DFT results

Task: estimate the PET-OMAD-S (machine-learned potential) result for RbIrS2 (R3m, #160).
Answer: min. optical phonon freq. at Γ (imag. as negative) 78.19 cm-1, direction-averaged lattice contribution to the thermal conductivity at 300 K 11.94 W m-1 K-1, phonon thermal conductivity κph in the plane normal to c at 300 K 16.47 W m-1 K-1, κL,c(300 K) 2.891 W m-1 K-1 and orientation-averaged phonon thermal conductivity at 300 K for isotopically pure material 12.25 W m-1 K-1